{"formula": "K3TaS4", "sg": "I-43m", "xc": "r2SCAN, static, by perturbation theory", "powder's static d [pm/V]": 8.72, "largest static d for like polarisations [pm/V]": 11.91}
{"formula": "lithium tetrabromozincate", "sg": "Pmn21", "xc": "r2SCAN, static, by perturbation theory", "powder's static d [pm/V]": 0.65, "static d for like polarisations in the best direction [pm/V]": 1.17}
{"formula": "orthorhombic beryllium silicon nitride", "sg": "Pna21", "xc": "r2SCAN, static, by perturbation theory", "powder's static d [pm/V]": 1.11, "largest static d for like polarisations [pm/V]": 1.36}
{"formula": "Rb4Be3P3Br", "sg": "P-6m2", "xc": "r2SCAN, static, by perturbation theory", "powder's static d [pm/V]": 4.11, "static d for like polarisations in the best direction [pm/V]": 5.95}